Simulation summary

Co2NiPtN (P4/mmm); PBE; total magnetization: 3.98 μB per formula unit
URu2Si2 (I4/mmm); LDA (remark: in its own antiferromagnetic order); magnetic moment: 0.00 μB per formula unit
YAuBi (F-43m); r2SCAN; magnetic moment: 0.00 μB/formula unit
α-quartz-type BAsO4; r2SCAN; net magnetic moment: 0.00 μB per formula unit
HfTiN2Cl2 (P2/c); r2SCAN+rVV10; magnetic moment per formula unit: 0.00 μB
Mg2VRh5B2 (P4/mbm); PBEsol (remark: the magnetic order is undecided); total magnetization: 0.00 μB per formula unit
Cs2LiPuBr6 (P-3m1); r2SCAN+U; total magnetic moment per formula unit: 5.0 μB
Y2MgCrO6 (P21/c); PBE; total spin moment: 2.0 μB per formula unit
Li2CuVO4 (Pc); r2SCAN+U; magnetic moment: 0.00 μB per formula unit
V6IrSn (Pm-3); r2SCAN; net moment per formula unit: 0.00 μB
Mn2PtNi5 (Pmmm); r2SCAN (remark: another spin order may be lower); net moment per formula unit: 10.87 μB
Th3Se4 (I-43d); r2SCAN; magnetic moment: 0.00 μB/formula unit
Ca2MnBr6 (C2/m); r2SCAN+U+rVV10; total magnetization: 0.00 μB per formula unit
NaFeF4 (Fdd2); r2SCAN; magnetic moment: 0.00 μB per formula unit
Ga2FeAsS3 (Cm); HSE06 (remark: not the ground state); total spin moment: 5.00 μB per formula unit
Cr3B2 (P4/mbm); r2SCAN; total spin moment: 0.33 μB/formula unit
Pd2CuH3 (Imm2); r2SCAN; total magnetic moment per formula unit: 0.00 μB
B2 ScCd (Pm-3m); r2SCAN; total spin moment: 0.00 μB per formula unit
Hf2ZrTi2N5 (I4/mmm); r2SCAN; magnetic moment per formula unit: 0.00 μB
ZnHfN2 (Pca21); r2SCAN; total magnetic moment: 0.00 μB/formula unit
UB4 (P4/mbm); r2SCAN; net magnetic moment: 0.00 μB per formula unit
VTe2 (P63mc); LDA (remark: another spin order may be lower); total spin moment: 0.98 μB/formula unit
AgPt17S36 (P-3m1); HSE06+D3 (remark: the magnetic order is undecided); magnetic moment: 1.33 μB per formula unit
Zr2Ni3Si (P63/mmc); r2SCAN+rVV10; magnetic moment: 0.00 μB/formula unit
Cu2BeSiTe4 (I-42m); HSEsol; net moment: 0.00 μB/formula unit
Ba2CrF6 (I4/mmm); r2SCAN (remark: the magnetic order is undecided); total magnetic moment per formula unit: 4.00 μB
NaScSe (P4/nmm); r2SCAN+rVV10; magnetic moment: 0.00 μB per formula unit
PtCoGe (P3m1); HSE06 (remark: another spin order may be lower); net moment m per formula unit: 1.50 μB
NiCo2O3 (P-3m1); r2SCAN+rVV10; magnetic moment: 0.00 μB/formula unit
FeAu3 (Pm-3m); PBE (remark: not the ground state); net magnetic moment: 3.13 μB/formula unit
sarcopside-type Ni3(PO4)2; r2SCAN+U (remark: the magnetic order is undecided); total spin moment: 2.00 μB/formula unit
MgZnO2 (Pna21); PBE; total magnetic moment: 0.00 μB/formula unit